TlInO2 (space group R-3m, rhombohedral) | r²SCAN | enthalpy of formation: -1.34 eV atom⁻¹
half-Heusler MnAuSn, Mössbauer hyperfine parameters of 197Au | r²SCAN | gold quadrupole splitting Δ: 0.00 mm/s
chalcopyrite silver gallium diselenide, selenium interstitial (Se_{i}) | HSE06 | donor level (+/0) above Ev: 0.23 eV | donor ionization energy (+/0): 1.21 eV
Sc4Ga2N (space group I4/mmm, tetragonal) | r²SCAN | cell volume per atom: 18.7 Å^3/atom
Cd2OSe (space group I-42d), F on O's site, in the growth that favours it most | r²SCAN with HSE06 band edges (remark: Its formation energy is below zero at every Fermi level, so either the crystal takes up this defect in bulk, or a competing phase that would limit it isn't listed) | ΔHf (EF = E_VBM + Eg/2): -0.65 eV
C14H14CoN2O8 (space group P-1, triclinic), (001) slab, outermost layer half a layer of O, subsurface H and Co and, on the other side, outermost layer half a layer of O, subsurface H | r²SCAN+rVV10 | average surface energy of the two slab faces: 0.59 J/m² | average isotropic surface stress (positive = tensile): 0.0 N/m
Cu2MnTiO6 (space group P2/m, monoclinic) | r²SCAN+U (remark: the magnetic order is undecided) | largest site-resolved magnetic moment: 2.66 μ_B | modulus of the electron spin polarization P(EF): 16 % | min(E_non-FM) − EFM: -3 meV per magnetic atom
BaCrRuH7 (space group P4_2/mmc, tetragonal) | HSE06 | calculated minimum vertical gap between the valence and conduction bands: 0.46 eV